r2SCAN+U run on K3NaFeCl6 in P21/m, no. 11 finished: ΔE_f = -1.84 eV atom⁻¹
r2SCAN+rVV10 run on Rb4PtC16Cl6 in Cm finished: compression modulus = 58 GPa
DFT (r2SCAN) run on gamma-LiFeO2 in I41/amd, no. 141 finished: mass density = 4.43 g/cm³, E_coh = 4.89 eV atom⁻¹; vs experiment: LiFeO2 (cubic, Fm-3m): density 4.368 g/cm³ (single crystal)
DFT (LDA) run on TaNbB4 in Pmmm, compare: mixture finished: DFT-LDA bandgap E_g = 0.00 eV